Calculated properties

| Compound | Symmetry | Case | Method | Longest Mg bond length in the first coordination shell [Å] | Average transverse strain [%] |
|---|---|---|---|---|---|
| ordered Mg0.75Zn0.25O | Pmmm | -2% uniaxial deformation along [010] | DFT-r2SCAN | 2.125 | 0.580 |